Simulation summary

Calculations on Al₃GaN₄ (space group #6) with PET-OMat-S (machine-learned potential) yield a volume of the conventional unit cell of 87.26 Å³ and a number of formula units Z of 1.

With rVV10, we obtain for Pt₂NbTaS₆Se₂ (space group #8) a volume of the conventional unit cell of 489.3 Å³, a number of formula units Z of 2 and a volume per atom of 20.39 Å³.

With r2SCAN+rVV10, we obtain for Ti₃ScSb₄ (space group #146) a conventional cell volume (hexagonal axes) of 486.2 Å³, a number of formula units Z of 3 and a volume per atom of 20.26 Å³.

With hybrid DFT (HSE06), we obtain for strontium pyrotantalate (Sr₂Ta₂O₇) (space group #12) a cell volume V (Z = 2) of 393.8 Å³.

Calculations on NbScCa₂O₆ (space group #123) with MACE-MPA-0 (machine-learned potential) yield a unit cell volume (10 atoms) of 132.9 Å³.

With r2SCAN+D3(BJ)-ATM, we obtain for AgSrBa₂ (space group #160) a unit cell volume (hexagonal axes) of 619.2 Å³ and a number of atoms in the cell of 12.

Calculations on Ca2Pt2Cd (space group Immm) with DFT-PBEsol yield a unit-cell volume of 217.4 Å³ and a number of atoms in the cell of 10.

With DFT (r2SCAN), we obtain for Fe₈Co₄Te₃Se₉ (space group #6) a unit cell volume of 553.9 Å³, a number of formula units Z of 1 and a volume per atom of 23.08 Å³.

With PET-OMAD-S (machine-learned potential), we obtain for Ag2GeS3 (space group Cmc21) a unit-cell volume (24 atoms) of 517.5 Å³ and a volume per atom of 21.56 Å³.

Calculations on iron monoaluminide (FeAl) (space group #74) with DFT-PBEsol yield a unit cell volume (Z = 4) of 97.46 Å³ and a volume per atom of 12.18 Å³.

Calculations on Bi₂SnMg (space group #160) with PET-MAD-S 1.6 (machine-learned potential) yield a volume of the unit cell (hexagonal axes, Z = 3) of 449.5 Å³ and a volume per atom of 37.45 Å³.

Calculations on Cu2GeS3 (space group P31m) with PET-OMat-S (machine-learned potential) yield a unit cell volume (12 atoms) of 228.8 Å³.

Calculations on Nb₂Tl₄S₁₁ (space group #2) with rev-vdW-DF2 yield a unit cell volume (Z = 2) of 872.4 Å³ and a volume per atom of 25.66 Å³.

With DFT-PBEsol, we obtain for Li3BiSe4 (space group Cmmm) a volume of the unit cell of 326.0 Å³ and a number of atoms in the cell of 16.

With EAM (force field), we obtain for Au₃Zr₂Mg (space group #123) (remark: doubtful: it relaxed to a cell whose proportions differ from the given one's by over 8%) a unit-cell volume of 123.5 Å³ and a number of atoms in the cell of 6.

Calculations on InSbSeTe₂ (space group #44) with DFT-PBE yield a unit cell volume (Z = 4) of 598.3 Å³ and a volume per atom of 29.91 Å³.

Calculations on SnAlMo₃Nb₃ (space group #146) with hybrid DFT (HSE06) yield a unit cell volume (hexagonal axes, Z = 3) of 400.2 Å³.

Calculations on Ruddlesden-Popper SrLa2Al2O7 (space group I4/mmm) with DFT (r2SCAN) yield a unit-cell volume (24 atoms) of 289.7 Å³.

With MACE-MPA-0 (machine-learned potential), we obtain for PdNiGe2 (space group P21/m) a volume of the conventional unit cell (Z = 2) of 121.2 Å³.

With DFT-PBEsol, we obtain for Cu₂Ru₃ (space group #166) a unit-cell volume (hexagonal axes, Z = 3) of 192.5 Å³ and a volume per atom of 12.84 Å³.

Calculations on Al₆NbTa (space group #5) with DFT-PBEsol yield a volume of the unit cell of 748.2 Å³ and a number of formula units Z of 6.

Calculations on Li3ZnGa2AlS7 (space group P1) with r2SCAN+rVV10 yield a cell volume V (Z = 1) of 273.6 Å³.

With SCAN, we obtain for Li3La (space group Pm-3m) a unit cell volume of 111.3 Å³ and a number of atoms in the cell of 4.

With DFT (r2SCAN), we obtain for V₃AgO₈ (space group #11) a volume of the unit cell of 298.8 Å³, a number of atoms in the cell of 24 and a volume per atom of 12.45 Å³.